DFT results

Crystal  Symmetry  Theory  Remark  Result
monoclinic CuPb3K5I12  Pm, No. 6  HSEsol  -  volume of the unit cell 973.1 Å³; number of atoms in the cell 21; volume per atom 46.34 Å³
CaCu5-type LaNi5  P6/mmm  rVV10  -  volume of the unit cell (Z = 1) 88.02 Å³; volume per atom 14.67 Å³
MnPd4Pt  C2/m  PET-OMat-S (machine-learned potential)  not the ground state  volume of the unit cell 181.8 Å³; number of formula units Z 2
Cd2ZnTe3  Imm2  DFT (r2SCAN)  -  volume of the unit cell (12 atoms) 394.5 Å³
hexagonal InC3Te  P-6m2, No. 187  rev-vdW-DF2  -  volume of the unit cell (Z = 2) 203.0 Å³
tetragonal V2B  I4/mcm, No. 140  hybrid DFT (HSE06)  -  volume of the unit cell (Z = 4) 122.6 Å³
cubic InCuTh  F-43m, No. 216  DFT (PBEsol)  -  volume of the unit cell (Z = 4) 285.4 Å³
Tl3WF6  C2/m  r2SCAN+U  -  volume of the unit cell (20 atoms) 384.8 Å³; volume per atom 19.24 Å³